Crystal & Symmetry & Theory & Result \\
\hline
MnFe6Co & R-3m, rhombohedral & r²SCAN & cell volume (hexagonal axes) 287.5 Å³; number of atoms in the cell 24 \\
BaFeRhP2 & I-4m2, tetragonal & rVV10 & cell volume (Z = 2) 194.2 Å³ \\